First-principles data

| crystal | symmetry | system | functional | remark | result |
|---|---|---|---|---|---|
| Ti0.25Zr0.75O2 | P21/c | random solid solution | DFT-HSE06 | - | calculated band gap with spin-orbit coupling 4.44 eV |
| Sn2PSe | R-3m | recoil-free γ-ray resonance absorption by tin-119 | DFT-r2SCAN | - | isomer shift against CaSnO3 or SnO2 (Sn) 3.00 mm/s; quadrupole splitting (Sn) -0.14 mm/s; field gradient Vzz (Sn) 1.71 ×10²¹ V/m²; field gradient's asymmetry (Sn) 0.00 |
| Mo2TiGe6 | C222 | - | DFT-r2SCAN | metallic, and in good metals electrons carry most of the heat | bulk over shear modulus 1.37; longitudinal sound speed 6.17 km/s; transverse sound speed 3.75 km/s; mean sound speed 4.15 km/s; Debye temperature 497 K; minimum lattice thermal conductivity 1.2 W/(m K) |
| PuAuBaTe3 | Cmcm | - | r²SCAN+rVV10 | - | energy above hull 0.0 meV/atom; cohesive energy 4.22 eV/atom; density 8.23 g/cm³; formation energy with spin-orbit coupling -1.322 eV/atom |
| WZ AlAs | - | uniaxially strained by -2% along [0001] | GFN1-xTB (tight binding) | - | energy relative to the unstrained cell 3.222 meV/atom; uniaxial stress, positive in tension -2.368 GPa |
| hexagonal InNi3(0001) slab | - | top layer InNi3, then InNi3 | DFT-r2SCAN | - | surface energy 1.64 J/m2 |
| amorphous Te79Si21 | - | - | r²SCAN+rVV10 | a learned potential made the glass | density 4.901 g/cm³; Young's modulus 17.502 GPa; mean coordination 2.497; mean bond length 2.633 Å; formation energy 0.047 eV/atom |
| Er2BaSe4 | Pnma | at a temperature of 600 K | r²SCAN+rVV10 | - | median free path (heat carriers) 15 nm; median speed (heat carriers) 1.9 km/s; median lifetime (heat carriers) 6.9 ps |